Calculated properties

Formula	Symmetry	Functional	Effective hole mass mh parallel to [10−1] [m₀]	Hole effective mass along [010] [m₀]	Hole effective mass at 15° from [101] [m₀]
Li2P3	C2/m, monoclinic	r2SCAN meta-GGA	0.82	1.3	2.6